DFT results

DFT (r2SCAN) gives rhombohedral B2 Ba1 H8 Na1 [R3̄m, no. 166] a volume of the unit cell (hexagonal axes) of 378.0 Å³, a number of formula units Z of 3 and a volume per atom of 10.50 Å³.